Simulation summary

Ru2AsP [P21/m] was studied in r2SCAN+rVV10, where its cell volume equals 113.8 Å³ and its number of formula units Z equals 2. tetragonal Zr3Au2 [P4/mmm] was studied in r²SCAN, where its unit cell volume (Z = 2) equals 204.6 Å³. trigonal BaAs2O6 [P-31m] was studied in r2SCAN+rVV10, where its cell volume V (Z = 1) equals 120.7 Å³ and its volume per atom equals 13.41 Å³. cubic Hf3Sn [Pm-3m] was studied in HSE06, where its unit cell volume (4 atoms) equals 87.04 Å³. Na2SO3 [P-3] was studied in rVV10, where its unit-cell volume (Z = 2) equals 158.3 Å³. CsIBr6 [R-3m] was studied in r2SCAN+D3(BJ)-ATM, where its volume of the unit cell (hexagonal axes) equals 882.1 Å³, its number of formula units Z equals 3 and its volume per atom equals 36.76 Å³. monoclinic Mg10TlGa [C2] was studied in SevenNet-l3i5 (machine-learned potential), where its cell volume V (Z = 2) equals 539.0 Å³. Within r²SCAN, tetragonal La2Fe2O3Te2 [I4/mmm] is found to have a unit cell volume (Z = 2) of 349.4 Å³ and a volume per atom of 19.41 Å³. La5V3N10 [P4mm] was studied in r²SCAN, where its cell volume V equals 250.7 Å³, its number of atoms in the cell equals 18 and its volume per atom equals 13.93 Å³. Within r2SCAN+rVV10, cubic Rb2LuInF6 [Fm-3m] is found to have a unit cell volume (Z = 4) of 808.8 Å³. tetragonal NaCaBN2 [I-4m2] was studied in r²SCAN, where its cell volume equals 176.5 Å³, its number of atoms in the cell equals 10 and its volume per atom equals 17.65 Å³. MnAl6Si2 [P-62m] was studied in PBEsol, where its unit cell volume equals 136.2 Å³ and its number of formula units Z equals 1. Within MACE-MPA-0 (machine-learned potential), β-FeSi2 is found to have a cell volume V of 603.7 Å³ and a number of atoms in the cell of 48. Within r²SCAN, Sr2Pd5Ga4 [Fmmm] is found to have a conventional cell volume of 867.7 Å³ and a number of formula units Z of 4. orthorhombic MgNi2H3 [Cmce] was studied in PET-OMat-S (machine-learned potential), where its unit cell volume equals 187.7 Å³ and its number of atoms in the cell equals 24. Within PBEsol, rhombohedral Y2PtPd3 [R-3m] is found to have a conventional cell volume (hexagonal axes, Z = 3) of 326.9 Å³. Within r²SCAN, monoclinic MgZn3SeSTe2 [Pm] is found to have a volume of the unit cell (8 atoms) of 205.4 Å³ and a volume per atom of 25.68 Å³. Within vdW-DF-cx, hexagonal Ca5Si7 [P-62m] is found to have a unit cell volume (12 atoms) of 263.9 Å³. tetragonal V2RhPd [P4/mmm] was studied in r²SCAN, where its cell volume V (Z = 1) equals 55.40 Å³. tetragonal WSe3 [P4/ncc] was studied in GFN1-xTB (tight binding) (remark: doubtful: it relaxed to a cell whose proportions differ from the given one's by over 8%), where its unit cell volume (Z = 4) equals 417.1 Å³ and its volume per atom equals 26.07 Å³. Within r2SCAN+rVV10, orthorhombic NaLiZn2P2 [Pmc21] is found to have a volume of the conventional unit cell of 190.9 Å³, a number of formula units Z of 2 and a volume per atom of 15.91 Å³. MgAl [I41/a] was studied in r²SCAN, where its unit-cell volume (Z = 16) equals 642.2 Å³. Within PBE, RuPdNi2Ge4 [Pm] is found to have a unit-cell volume (8 atoms) of 120.2 Å³. cubic W4PtGaS8 [F-43m] was studied in GFN1-xTB (tight binding), where its volume of the unit cell equals 1093 Å³ and its number of formula units Z equals 4. tetragonal MgSc2Ir [P4/mmm] was studied in PBEsol, where its volume of the conventional unit cell (4 atoms) equals 79.69 Å³. Cu3W13 [Amm2] was studied in r2SCAN+SOC, where its cell volume (32 atoms) equals 489.5 Å³. tetragonal Ti5Fe [P4/mmm] was studied in AM05, where its cell volume V (Z = 1) equals 91.19 Å³. TaSeS [P63mc] was studied in PBEsol, where its unit cell volume (Z = 4) equals 237.8 Å³. Within PBE, tetragonal ThAu2Ge2 [I4/mmm] is found to have a volume of the conventional unit cell of 208.3 Å³ and a number of formula units Z of 2. Within r2SCAN+D3(BJ)-ATM, orthorhombic Mg2CdZnTe2Se2 [Pmm2] is found to have a volume of the unit cell of 230.6 Å³, a number of formula units Z of 1 and a volume per atom of 28.83 Å³. trigonal Ga7AlTe3Se5 [P3m1] was studied in r2SCAN+D3(BJ), where its cell volume V equals 426.9 Å³, its number of formula units Z equals 1 and its volume per atom equals 26.68 Å³. Within PBEsol, monoclinic Sn3GeTe2Se2 [Cm] is found to have a unit cell volume of 447.1 Å³, a number of formula units Z of 2 and a volume per atom of 27.94 Å³.